Calculations on Sn₂CrLa₆S₁₄ [P1, No. 1] with r2SCAN meta-GGA yield an effective hole mass 6° away from the [101] direction of 24 m_e.
Calculations on Li vacancy in LiTlHPO3 [C2] (in equilibrium with the phases into which the crystal would decompose) with r2SCAN+rVV10 with HSE06 band edges (remark: further charges may be stable) yield a charge-state 0 formation energy (E_F at the VB maximum) of 2.09 eV, a charge-state -1 formation energy (E_F at the VB maximum) of 3.53 eV and a charge-state -2 formation energy (E_F at the VB maximum) of 8.42 eV.
Calculations on AlAu₅Ag [P4/mmm, No. 123] with r2SCAN meta-GGA yield a bulk modulus B_0 of 129 GPa.
Calculations on Co₅Sr₆O₁₅ [C2, No. 5] with r2SCAN+U yield an effective mass of electrons of 35.00 m_e.
Calculations on Sr2MgAl [P4mm] with r2SCAN meta-GGA yield a lowest optical-branch frequency at the BZ center (negative for an imaginary mode) of 54.10 cm-1.
Calculations on a two-dimensional crystal of FeC₆Sn₂N₆ [P-3, No. 147] (2 ML) with revTPSS yield a surface electron affinity of 1.6 eV.
Calculations on ScTi5 [P-62m] with PET-MAD-S 1.6 (machine-learned potential) yield a polycrystalline shear modulus in the Voigt-Reuss-Hill approximation of 24.01 GPa, a Hill-averaged Young's modulus of 66.24 GPa, an elastic stiffness c11 of 120.1 GPa, an elastic stiffness c12 of 89.92 GPa, an elastic stiffness c13 of 60.00 GPa and an elastic stiffness c33 of 163.6 GPa.
Calculations on V₃RbO₈ [P2₁/m, No. 11] with r2SCAN meta-GGA yield a K/μ of 1.87, a longitudinal elastic wave velocity (v_l) of 3.86 km/s, a transverse sound velocity of 2.16 km/s, an average sound velocity of 2.40 km/s, a characteristic Debye temperature Θ of 298 K and a theoretical minimum κ_L of 0.79 W/m-K.
With r2SCAN+rVV10, we obtain for Immm Sr₂PdO₃ (001) deposited on Fm-3m calcium fluoride (110) a work of interfacial separation of 1.27 J/m², a shortest nearest-neighbour distance across the interface of 2.33 Å and an interfacial dipole energy of -0.55 eV.
Calculations on a chemically disordered alloy of Fe₀.₇₅In₁.₂₅O₃ [R-3c, No. 167] with r2SCAN+U yield a V/N of 12 Å^3/atom.
Calculations on In₃P₂As [I-4m2, No. 119] with MACE-MPA-0 (machine-learned potential) yield a lowest optical-branch frequency at the BZ center (negative for an imaginary mode) of 60.81 cm-1.
With r2SCAN meta-GGA, we obtain for CuMnHfSe4 [Imma] a bulk modulus B_0 of 70 GPa.
Calculations on the hafnium 4f core state in ordered Hf₀.₅Zr₀.₅O₂ [P-4m2, No. 115] (reference: hafnium, in space group 194) with r2SCAN meta-GGA yield a core-level-to-VBM binding energy difference of 14.17 eV, a shift in binding energy of -0.03 eV, a core-level shift in the initial-state approximation of -1.91 eV and a core-level shift due to final-state effects of 1.88 eV.
Calculations on Y6SnTe3Se2 [C2/m] with r2SCAN+rVV10 yield a wavelength of the reflectance dip of 700 nm and a dip reflectance of 25 %.
Calculations on BaC₆ [P6₃/mmc, No. 194] with r2SCAN meta-GGA yield a formation energy per atom of -0.1 eV per atom.
Calculations on ScRu2Si2 [Pbcm] with r2SCAN meta-GGA yield a mean atoms-in-molecules (AIM) charge on Sc of 1.61 e, a mean atoms-in-molecules (AIM) charge on Ru of -1.00 e and a mean atoms-in-molecules (AIM) charge on Si of 0.19 e.
With HSE06 hybrid DFT, we obtain for RbSr2IrO5 [Immm] a computed direct gap E_g^dir of 1.36 eV.
Calculations on In₂Pt₄Pd₂B [I4/mmm, No. 139] with r2SCAN meta-GGA yield a plasma energy of 3.98 eV, an rms band velocity at the Fermi level of 5.58 ×10⁵ m/s, a ρ·λ of 18.4 ×10⁻¹⁶ Ω m², a lowest Drude plasma frequency of 3.64 eV, a ħω_p (max) of 4.59 eV and a ρλ along the most favorable axis of 13.6 ×10⁻¹⁶ Ω m².
With HSE06 hybrid DFT, we obtain for indium(III) selenide (10-12) [P-3m1, No. 164] (outermost layer Se, subsurface In, from the bulk band edges) a surface electron affinity of 5.4 eV. Experimentally, In2Se3 (α) has a surface electron affinity of 3.6 eV (nanostructure, 57 nm thick nanosheet).
With r2SCAN+rVV10, we obtain for C9H8BrNO2 [P-1] a second-order elastic constant C11 of 23.5 GPa, a second-order elastic constant C12 of 8.0 GPa, a second-order elastic constant C13 of 21.8 GPa, a second-order elastic constant C22 of 16.2 GPa, a second-order elastic constant C23 of 6.2 GPa and a second-order elastic constant C33 of 34.6 GPa.
Calculations on TmK₃Sb₂O₆ [P-3m1, No. 164] with r2SCAN meta-GGA yield an effective mass of electrons of 0.76 m_e.
With r2SCAN+U, we obtain for Ti₃Mn₅Ca₇SrO₂₄ [Cm, No. 8] a Mn–O nearest-neighbor distance of 1.87 Å, a Ti–O nearest-neighbor distance of 1.91 Å, a Ca–O nearest-neighbor distance of 2.32 Å and a Sr–O nearest-neighbor distance of 2.40 Å.
With r2SCAN+rVV10, we obtain for BiNaRb₂Cl₆ [P2₁/c, No. 14] a magnitude of the Na quadrupole coupling constant of 0.299 MHz, a max. NQR freq. (Na) of 0.169 MHz, a principal component of the electric field gradient at the bismuth site of -1.57 ×10²¹ V/m², a (V_xx − V_yy)/V_zz at the Bi site of 0.68, a magnitude of the Bi quadrupole coupling constant of 16.0 MHz and a max. NQR freq. (Bi) of 2.56 MHz.
With r2SCAN with HSE06 band edges, we obtain for chlorine replacing oxygen (Cl(O)) in In₂Sc₄O₉ [P-3c1, No. 165] (Wyckoff position 6f (0.31, 0, 0.25), growth conditions most favorable for the defect) a charge-state -1 formation energy (E_F at the VB maximum) of 8.37 eV.
Calculations on zinc arsenide [P4₂/nmc, No. 137] with SCAN yield a formation energy per atom of -0.2 eV per atom. Experimentally, it has a formation enthalpy of -136 kJ/mol.
With r2SCAN+U, we obtain for gillespite-type CrBaSi₄O₁₀ an energy above the ground-state hull of 6 meV per atom and a ρ_calc of 3.33 g/cm³.
With PET-MAD-S 1.6 (machine-learned potential), we obtain for SrLaAu3 [Cmcm] a formation energy per atom of -0.8 eV per atom.
With WC, we obtain for lanthanum silver oxysulfide [Cmme, No. 67] a lowest optical-branch frequency at the BZ center (negative for an imaginary mode) of -30.18 cm-1.
With r2SCAN meta-GGA, we obtain for Sn₆Rh₄Y [I-42m, No. 121] (remark: metallic, and in good metals electrons carry most of the heat) a K/μ of 2.21, a longitudinal elastic wave velocity (v_l) of 4.72 km/s, a transverse sound velocity of 2.51 km/s, an average sound velocity of 2.80 km/s, a characteristic Debye temperature Θ of 302 K and a theoretical minimum κ_L of 0.71 W/m-K.
With RPA@r2SCAN, we obtain for AuNiTi₂ [P4mm, No. 99] a formation energy per atom of -0.4 eV per atom.
With r2SCAN+rVV10, we obtain for TcNaCsO₄ [I-4, No. 82] a maximum sphere-projected spin moment of 0.40 μ_B.
With r2SCAN+SOC, we obtain for tungsten monohydride [P6₃/mmc, No. 194] a computed E_gap of 0.0 eV.